DFT results

According to the RPA on formation and cohesion (on r²SCAN's orbitals), stibnite Sb2S3 (space group Pnma) has a cohesive energy by the RPA of 3.04 eV per atom and a formation energy by the RPA of -0.31 eV per atom. As measured, it has a cohesive energy of 3.12 eV per atom (heats of formation) and a formation enthalpy of -151.4 kJ/mol (stibnite, 298.15 K).
At the the RPA on formation and cohesion (on r²SCAN's orbitals) level, Y$_4$Zr$_3$O$_{12}$ (space group P$\bar{1}$, no. 2) shows a cohesive energy by the RPA of 7.24 eV per atom.